DFT (LDA) predicts that Hf₂SnGeO₈ [Immm] has a unit-cell volume of 272.4 Å³ and a number of atoms in the cell of 24.